## Al₂BiAs [I4̄2d, tetragonal]
r2SCAN with spin–orbit coupling results
remark: The undoped crystal's own electrons and holes change the coefficient by 10 μV/K or more up to 10¹⁸ per cm³ at 900 K, and the second set's often at heavier doping and lower temperature too. Those values hang on the gap, and on giving electrons and holes the same relaxation time. r2SCAN usually makes a gap too narrow. HSE06 gives these bands a gap of 1.08 eV
undoped Seebeck coefficient (600 K): -276 μV/K
undoped Seebeck coefficient (900 K): -199 μV/K

## Nb₃S₅ [P1, triclinic]
r2SCAN with spin–orbit coupling results
remark: The undoped crystal's own electrons and holes change the coefficient by 10 μV/K or more up to 10²⁰ per cm³ at 300 K, up to 10²⁰ at 600 K and up to 10²¹ at 900 K, and the second set's often at heavier doping and lower temperature too. Those values hang on the overlap, and on giving electrons and holes the same relaxation time. r2SCAN can close a real gap. HSE06 gives these bands no gap
undoped Seebeck coefficient (third, 300 K): 44 μV/K
undoped Seebeck coefficient (third, 600 K): 41 μV/K
undoped Seebeck coefficient (third, 900 K): 36 μV/K

## orthorhombic Ca₂Ge
r2SCAN with spin–orbit coupling results
remark: The undoped crystal's own electrons and holes change the coefficient by 10 μV/K or more up to 10¹⁸ per cm³ at 600 K and up to 10¹⁹ at 900 K, and the second set's often at heavier doping and lower temperature too. Those values, of which some even have their sign reversed, hang on the gap, and on giving electrons and holes the same relaxation time. r2SCAN usually makes a gap too narrow. HSE06 gives these bands a gap of 0.74 eV
undoped Seebeck coefficient (300 K): -201 μV/K
undoped Seebeck coefficient (600 K): -159 μV/K
undoped Seebeck coefficient (900 K): -163 μV/K

## ScSbTe₃ [Pnma, orthorhombic]
r2SCAN with spin–orbit coupling results
remark: The undoped crystal's own electrons and holes change the coefficient by 10 μV/K or more up to 10¹⁸ per cm³ at 600 K and up to 10¹⁹ at 900 K, and the second set's often at heavier doping and lower temperature too. Those values hang on the gap, and on giving electrons and holes the same relaxation time. r2SCAN usually makes a gap too narrow. HSE06 gives these bands a gap of 0.95 eV
undoped Seebeck coefficient (a, 600 K): 142 μV/K
undoped Seebeck coefficient (a, 900 K): 22 μV/K
undoped Seebeck coefficient (b, 600 K): -129 μV/K
undoped Seebeck coefficient (b, 900 K): -34 μV/K
undoped Seebeck coefficient (c, 600 K): -107 μV/K
undoped Seebeck coefficient (c, 900 K): -79 μV/K

## BaAg2SiTe2Se2 [C2]
HSE06 with spin–orbit coupling results
undoped Seebeck coefficient (600 K): 81 μV/K
undoped Seebeck coefficient (900 K): 62 μV/K

## SnSe₅ [C2/m, monoclinic]
HSE06 with spin–orbit coupling results
undoped Seebeck coefficient (best conducting, 600 K): 45 μV/K
undoped Seebeck coefficient (best conducting, 900 K): -52 μV/K
undoped Seebeck coefficient (second, 600 K): -526 μV/K
undoped Seebeck coefficient (second, 900 K): -403 μV/K
undoped Seebeck coefficient (third, 600 K): -127 μV/K
undoped Seebeck coefficient (third, 900 K): -68 μV/K

## CaZn7O8 [P3m1]
r2SCAN with spin–orbit coupling results
undoped Seebeck coefficient (900 K): -726 μV/K

## Bi3ScS6 [R-3]
r2SCAN with spin–orbit coupling results
remark: The undoped crystal's own electrons and holes change the coefficient by 10 μV/K or more up to 10¹⁸ per cm³ at 900 K, and the second set's often at heavier doping and lower temperature too. Those values hang on the gap, and on giving electrons and holes the same relaxation time. r2SCAN usually makes a gap too narrow. HSE06 gives these bands a gap of 1.78 eV
undoped Seebeck coefficient (900 K): 81 μV/K

## RhSeF [P3m1, trigonal]
HSE06 with spin–orbit coupling results
undoped Seebeck coefficient (a, 900 K): -336 μV/K
undoped Seebeck coefficient (c, 900 K): 360 μV/K

## ErPdP [Pnma]
r2SCAN with spin–orbit coupling results
remark: The undoped crystal's own electrons and holes change the coefficient by 10 μV/K or more up to 10¹⁹ per cm³ at 300 K, up to 10²⁰ at 600 K and up to 10²⁰ at 900 K, and the second set's often at heavier doping and lower temperature too. Those values, of which some even have their sign reversed, hang on the overlap, and on giving electrons and holes the same relaxation time. r2SCAN can close a real gap. In the DFT code and without spin-orbit coupling, HSE06 gives these bands no gap
undoped Seebeck coefficient (300 K): -16 μV/K
undoped Seebeck coefficient (600 K): -27 μV/K
undoped Seebeck coefficient (900 K): -34 μV/K

## monoclinic InSe
HSE06 with spin–orbit coupling results
undoped Seebeck coefficient (900 K): -206 μV/K

## BaAgInSe₃ [P2₁/m, monoclinic]
r2SCAN with spin–orbit coupling results
remark: The undoped crystal's own electrons and holes change the coefficient by 10 μV/K or more up to 10¹⁸ per cm³ at 900 K, and the second set's often at heavier doping and lower temperature too. Those values hang on the gap, and on giving electrons and holes the same relaxation time. r2SCAN usually makes a gap too narrow. HSE06 gives these bands a gap of 1.30 eV
undoped Seebeck coefficient (600 K): -492 μV/K
undoped Seebeck coefficient (900 K): -302 μV/K

## BaPtF [R-3m]
r2SCAN with spin–orbit coupling results
remark: The undoped crystal's own electrons and holes change the coefficient by 10 μV/K or more up to 10¹⁹ per cm³ at 600 K and up to 10²⁰ at 900 K, and the second set's often at heavier doping and lower temperature too. Those values, of which some even have their sign reversed, hang on the gap, and on giving electrons and holes the same relaxation time. r2SCAN usually makes a gap too narrow. HSE06 gives these bands a gap of 0.75 eV
undoped Seebeck coefficient (a, 300 K): -541 μV/K
undoped Seebeck coefficient (a, 600 K): -257 μV/K
undoped Seebeck coefficient (a, 900 K): -183 μV/K
undoped Seebeck coefficient (c, 300 K): -820 μV/K
undoped Seebeck coefficient (c, 600 K): -423 μV/K
undoped Seebeck coefficient (c, 900 K): -295 μV/K

## Ca₃Al₂As₄ [C2/c, monoclinic]
HSE06 with spin–orbit coupling results
undoped Seebeck coefficient (900 K): 359 μV/K

## InSbSe₃ [Cmc2₁, orthorhombic]
r2SCAN with spin–orbit coupling results
remark: The undoped crystal's own electrons and holes change the coefficient by 10 μV/K or more up to 10¹⁸ per cm³ at 600 K and up to 10¹⁹ at 900 K, and the second set's often at heavier doping and lower temperature too. Those values, of which some even have their sign reversed, hang on the gap, and on giving electrons and holes the same relaxation time. r2SCAN usually makes a gap too narrow. HSE06 gives these bands a gap of 0.58 eV
undoped Seebeck coefficient (a, 300 K): -117 μV/K
undoped Seebeck coefficient (a, 600 K): -5 μV/K
undoped Seebeck coefficient (a, 900 K): 14 μV/K
undoped Seebeck coefficient (b, 300 K): -468 μV/K
undoped Seebeck coefficient (b, 600 K): -262 μV/K
undoped Seebeck coefficient (b, 900 K): -222 μV/K

## Ag₂GeTe₂Se [Cmc2₁, orthorhombic]
r2SCAN with spin–orbit coupling results
remark: The undoped crystal's own electrons and holes change the coefficient by 10 μV/K or more up to 10¹⁸ per cm³ at 300 K, up to 10¹⁹ at 600 K and up to 10²⁰ at 900 K, and the second set's often at heavier doping and lower temperature too. Those values, of which some even have their sign reversed, hang on the gap, and on giving electrons and holes the same relaxation time. r2SCAN usually makes a gap too narrow. HSE06 gives these bands a gap of 0.53 eV
undoped Seebeck coefficient (c, 300 K): -248 μV/K
undoped Seebeck coefficient (c, 600 K): -137 μV/K
undoped Seebeck coefficient (c, 900 K): -83 μV/K